tetragonal As₂Ba₂MnO₂Zn₂ in I4/mmm, (001) in-plane biaxial strain of +1%, no out-of-plane cell relaxation by r2SCAN+rVV10 -> density of states N(E) averaged over approximately EF ± 0.2 eV 0.052 states/eV per atom, spin polarization around the Fermi energy 45.29 %, largest atomic spin magnetic moment 4.191 Bohr magnetons, strain-induced change in total energy 2.509 meV per atom, half-trace of the in-plane stress tensor (compression negative) 2.068 GPa